First-principles data

tetragonal CdZnSnTe4 in #82
functional: DFT (r2SCAN)
magnetic moment: 0.00 μB per formula unit

MnIr2Zn in R-3m
functional: DFT (r2SCAN)
magnetic moment: 0.00 μB per formula unit